Computed values

[DFT-PBEsol] As3 La8 P1 Se4 (C2): E_form = -1.8 eV per atom